{"formula": "orthorhombic TiF3", "sg": "Cmmm", "xc": "r²SCAN+U shifted to the HSE06 gap", "refractive index at 589 nm (along a)": 1.51, "refractive index at 589 nm (along b)": 1.52, "refractive index at 589 nm (along c)": 1.51}
{"formula": "cubic Ag3Ge2Si3P6", "sg": "I-43m", "case": "temperature: 900, bands: hse06, carriers: holes, doping: 19", "xc": "AMSET without the carriers' screening of phonons (r²SCAN's bands fitted to HSE06's, with spin-orbit coupling)", "share of polar phonons in the pure crystal's scattering of holes at 900 K [%]": 81, "rate at which polar phonons scatter holes in the pure crystal at 900 K [per ps]": 48.0, "conductivity with 10¹⁹ holes per cm³ at 900 K by AMSET [S/cm]": 61, "Seebeck coefficient with 10¹⁹ holes per cm³ at 900 K by AMSET [μV/K]": 497}
{"formula": "Rb2KYBr6", "sg": "P21/c", "xc": "r²SCAN+rVV10", "band centre from the valence band top (filled shells, Br 4p) [eV]": -0.79}
{"formula": "cubic Ba2LuAsO6", "sg": "Fm-3m", "xc": "GGA-PBEsol", "static dielectric constant": 20}
{"formula": "trigonal SrIr2O6", "sg": "P-31m", "case": "applied [11-20]–[1-100] shear of +5.4%", "xc": "GGA-PBEsol", "lowest optical phonon at the zone centre (negative if imaginary) [cm⁻¹]": 104.5}
{"formula": "tetragonal Ni9Al2Si", "sg": "P4/mmm", "case": "6 GPa", "xc": "MACE-MPA-0 (machine-learned potential)", "volume [Å³/atom]": 11}
{"formula": "orthorhombic Pm(SO4)F", "sg": "Pnma", "xc": "r²SCAN", "remark": "4f levels left out", "energy above hull [meV/atom]": 1, "density [g/cm³]": 4.34}
{"formula": "P63/mmc AlTi4N3(0001) on R-3m Sb2Te2Se(0001), fit 2", "xc": "r²SCAN+rVV10", "remark": "this method failed a lab check: work of separation", "work of separation [J/m²]": 2.51}
{"formula": "Ge0.71875Si0.28125/Ge0.21875Si0.78125 interface (substrate: Si0.5Ge0.5(001))", "xc": "HSE06 with spin–orbit coupling", "electron barrier from the first layer into the second [eV]": -0.392, "hole barrier from the first layer into the second [eV]": 0.392, "calculated first layer's gap [eV]": 0.870, "calculated second layer's gap [eV]": 0.870}
{"formula": "CdZnSi2As4", "sg": "I-4", "case": "neutral As vacancy, As-rich", "xc": "r²SCAN", "unrelaxed formation energy [eV]": 3.35}
{"formula": "tetragonal Tl5Hg2I4Br5", "sg": "I4/mcm", "xc": "r²SCAN+rVV10", "rms displacement along one axis at 298 K (Tl) [Å]": 0.195, "rms displacement along one axis at 298 K (Hg) [Å]": 0.196, "rms displacement along one axis at 298 K (I) [Å]": 0.178, "rms displacement along one axis at 298 K (Br) [Å]": 0.164}
{"formula": "tetragonal Co2Pd", "sg": "I4/mmm", "xc": "r²SCAN", "reflectance (450 nm) [%]": 57, "reflectance (550 nm) [%]": 65, "reflectance (633 nm) [%]": 68, "reflectance (650 nm) [%]": 68}